Calculated properties

CaV2O6 (C2/m) / r²SCAN / unit cell volume (18 atoms) 255.1 Å³ / volume per atom 14.17 Å³
RuO2 (P42/mnm) / PBE+D3 / unit cell volume (Z = 2) 62.94 Å³ / volume per atom 10.49 Å³
BaCu2As2 (I4/mmm) / GGA-PBE / unit cell volume 210.2 Å³ / number of formula units Z 2
Sr3W2O9 (R-3m) / r²SCAN+D3(BJ)-ATM / cell volume V (hexagonal axes) 535.0 Å³ / number of atoms in the cell 42 / volume per atom 12.74 Å³
Fe3Al (Fm-3m) / TM / cell volume V (Z = 4) 183.2 Å³
MgMn3Co2Ni2 (Pn-3m) / r²SCAN / cell volume 193.9 Å³ / number of formula units Z 2
Y4NSeS2 (P2/m) / r²SCAN / cell volume (Z = 1) 162.4 Å³
TiSn3S8 (P2/m) / rev-vdW-DF2 / cell volume V (12 atoms) 265.7 Å³
Ti4GaS8 (F-43m) / HSE / cell volume 970.8 Å³ / number of formula units Z 4 / volume per atom 18.67 Å³
LaNiReO6 (P21/m) / GGA-PBEsol / unit cell volume 224.3 Å³ / number of atoms in the cell 18 / volume per atom 12.46 Å³
HfTiC2 (Pmmn) / HSE / cell volume 90.24 Å³ / number of formula units Z 2 / volume per atom 11.28 Å³
ZnAlReO3N (P-4m2) / r²SCAN / volume of the unit cell (Z = 4) 285.6 Å³
rhombohedral SmOF / GGA-PBEsol / conventional cell volume (hexagonal axes) 250.0 Å³ / number of atoms in the cell 18
La4PSb3 (Cmmm) / SevenNet-l3i5 (machine-learned potential) / conventional cell volume 530.8 Å³ / number of atoms in the cell 16
HfPd2Li (Fm-3m) / GGA-PBEsol / unit cell volume 249.4 Å³ / number of formula units Z 4 / volume per atom 15.59 Å³
Sc3Cu2Zn (P4/mmm) / SG4 / unit cell volume (6 atoms) 103.1 Å³